Simulation summary

Calculations on LiBiBr4 (space group C2/m) with PBE+D3(BJ) yield a cell volume V (12 atoms) of 355.9 Å³ and a volume per atom of 29.66 Å³. With r2SCAN+SOC, we obtain for YNbS$_4$ (space group P2/c, no. 13) a cell volume V (Z = 2) of 262.1 Å³. Calculations on VFeCoPt (space group Pmmm, no. 47) with r2SCAN yield a cell volume V of 51.32 Å³, a number of atoms in the cell of 4 and a volume per atom of 12.83 Å³. Calculations on Ta$_7$Mo (space group I4/mmm, no. 139) with PBEsol yield a cell volume V (16 atoms) of 276.4 Å³. With PET-OMat-S (machine-learned potential), we obtain for Mo$_4$Pd$_5$Pt$_3$ (space group C2, no. 5) a cell volume V (24 atoms) of 364.7 Å³ and a volume per atom of 15.20 Å³. With PBEsol, we obtain for Mo$_6$AlPt (space group Pm$\bar{3}$, no. 200) a cell volume V of 120.8 Å³, a number of atoms in the cell of 8 and a volume per atom of 15.10 Å³. With PBEsol, we obtain for K$_2$AgAs (space group Cmcm, no. 63) a cell volume V (Z = 4) of 464.3 Å³. With r2SCAN, we obtain for FeSbO4 (space group I41md) a cell volume V of 259.4 Å³ and a number of atoms in the cell of 24. With r2SCAN, we obtain for YAuO$_2$ (space group R$\bar{3}$m, no. 166) a cell volume V (hexagonal axes, 12 atoms) of 198.0 Å³. With r2SCAN, we obtain for Sr3Sn (space group Pm-3m) a cell volume V (4 atoms) of 152.7 Å³ and a volume per atom of 38.17 Å³. Calculations on PrNi5 (space group P6/mmm) with r2SCAN yield a cell volume V (6 atoms) of 83.16 Å³ and a volume per atom of 13.86 Å³. With SevenNet-0 (machine-learned potential), we obtain for magnesium germanium nitride (space group I$\bar{4}$2d, no. 122) a cell volume V (Z = 4) of 193.1 Å³. Calculations on Cd2Mn3O8 (space group C2/m) with PBE yield a cell volume V (26 atoms) of 300.6 Å³. With r2SCAN+U, we obtain for CuBe3AlO5 (space group R-3m) a cell volume V (hexagonal axes) of 480.6 Å³, a number of atoms in the cell of 60 and a volume per atom of 8.010 Å³. Calculations on Pd4Cu5 (space group I4/mmm) with r2SCAN yield a cell volume V of 236.3 Å³, a number of formula units Z of 2 and a volume per atom of 13.13 Å³. Calculations on Pd$_5$Ag$_2$Si$_3$ (space group P2$_1$/m, no. 11) with r2SCAN yield a cell volume V (40 atoms) of 594.4 Å³.